## orthorhombic CaY2Au2AgIn3 (Imm2)
HISS results
density of states within about 0.4 eV of the Fermi level: 0.346 states/eV per atom

## triclinic Ti2Mo8AlNi (P-1), pressure: 6 GPa
PBEsol results
density of states within about 0.4 eV of the Fermi level: 0.947 states/eV per atom

## HfZrTi2Te6 (Pm)
SOGGA results
density of states within about 0.4 eV of the Fermi level: 0.665 states/eV per atom
energy of mixing from ZrTiTe3 and HfTiTe3 in the P21/m structure: 0.080 meV/atom

## rhombohedral Y3Zn2Al7 (R-3m), neutral Al_{Zn} defect, supercell size: 48 atoms
HSE06 results
remark: doubtful
density of states within about 0.4 eV of the Fermi level: 0.284 states/eV per atom

## Sc6Co3NiZn2 (I4mm)
r2SCAN results
density of states within about 0.4 eV of the Fermi level: 0.535 states/eV per atom
spin polarisation near the Fermi level: 17.48 %
largest spin moment on one atom: 1.385 μB

## trigonal tantalum disilicide (TaSi2) (P3_212), Mg_{Si} defect, 1-in-18 replacement
LDA results
density of states within about 0.4 eV of the Fermi level: 0.289 states/eV per atom

## hexagonal Ti3Ni2Au3 (P-62m), Ta_{Ti} defect, 1-in-9 replacement
r²SCAN+rVV10 results
remark: doubtful: the average over energy may be far from the value at the Fermi level itself, and can even change the other way
density of states within about 0.4 eV of the Fermi level: 0.788 states/eV per atom

## orthorhombic Zr2PdSi2 (Immm), neutral V_{Pd} defect, supercell size: 35 atoms
r²SCAN+SOC results
density of states within about 0.4 eV of the Fermi level: 0.590 states/eV per atom

## rhombohedral MgPt3Se8 (R-3m)
BEEF-vdW results
density of states within about 0.4 eV of the Fermi level: 0.547 states/eV per atom

## Cs2NiRhS4 (P2/m), 1 + 1 superlattice
r²SCAN+rVV10 results
density of states within about 0.4 eV of the Fermi level: 0.267 states/eV per atom
spin polarisation near the Fermi level: 84.53 %
largest spin moment on one atom: 0.978 μB

## orthorhombic Nb7Mo5 (Cmmm), Ti_{Mo} defect (next to 4 Mo and 4 Nb), 1-in-10 replacement
r2SCAN results
density of states within about 0.4 eV of the Fermi level: 0.930 states/eV per atom

## monoclinic Mg3Zn8Al (Cm), neutral Al_{Zn} defect (site 2 of 4), supercell size: 36 atoms
HSE06 results
density of states within about 0.4 eV of the Fermi level: 0.252 states/eV per atom

## tetragonal YHf5In8 (P4/mbm), two widely spaced dopants
r²SCAN+SOC results
density of states within about 0.4 eV of the Fermi level: 0.599 states/eV per atom

## Ta5MoIr6 (Pm)
r2SCAN results
density of states within about 0.4 eV of the Fermi level: 0.661 states/eV per atom
energy of mixing from MoIr and TaIr in the Pmma structure: -9.891 meV/atom

## tetragonal Ba7Bi3O2 (I4/mmm), neutral V_{Ba} defect (site 2 of 3), supercell size: 24 atoms
r2SCAN results
density of states within about 0.4 eV of the Fermi level: 0.028 states/eV per atom

## orthorhombic LuB2C (Pbam)
optB88-vdW results
density of states within about 0.4 eV of the Fermi level: 0.185 states/eV per atom

## monoclinic PbHgTe2 (C2/m), C2/m atomic arrangement
r2SCAN results
density of states within about 0.4 eV of the Fermi level: 0.307 states/eV per atom

## orthorhombic HfIrRhNi (Pmmm)
HSE06 results
density of states within about 0.4 eV of the Fermi level: 0.575 states/eV per atom

## tetragonal PdNiGe (P4/nmm), Cr_{Ge} defect, 1-in-8 replacement
SCAN results
density of states within about 0.4 eV of the Fermi level: 0.345 states/eV per atom
spin polarisation near the Fermi level: 40.20 %
net spin moment of the cell: 3.46 μB
largest spin moment on one atom: 3.388 μB

## tetragonal PdAu6 (P4/mmm)
BLYP results
density of states within about 0.4 eV of the Fermi level: 0.257 states/eV per atom

## trigonal MgRhGa (P31m), Sn_{Mg} defect, 1-in-9 replacement
PBEsol results
density of states within about 0.4 eV of the Fermi level: 0.388 states/eV per atom

## trigonal CoAu3Al6 (P3m1), Cu_{Au} defect (next to 7 Al), 1-in-12 replacement
rev-vdW-DF2 results
density of states within about 0.4 eV of the Fermi level: 0.245 states/eV per atom

## hexagonal MoNiAs (P-62m), P_{As} defect (3-fold site), 1-in-9 replacement
SG4 results
density of states within about 0.4 eV of the Fermi level: 0.713 states/eV per atom

## orthorhombic BaMgZnGa2 (F222)
PBEsol results
density of states within about 0.4 eV of the Fermi level: 0.514 states/eV per atom